Computed values

MgScZrN$_{3}$ (C2/m, No. 12) by HSE → theoretical minimum direct energy gap 2.24 eV, theoretical SOC-corrected band gap 1.56 eV
A15 Fe, (001) plane strained biaxially by +2.4%, remaining dimensions unchanged by r²SCAN → minimum optical phonon frequency ω$_{min}$ at the Γ point (imaginary modes negative) 79.84 cm-1